According to r2SCAN+rVV10, amorphous SiBaBAlOxNy (Si:Ba:B:Al = 56:19:13:12, O:N = 54:46) (remark: a learned potential made the glass) has a mean bond length of 2.060 Å and a formation energy of -2.119 eV/atom.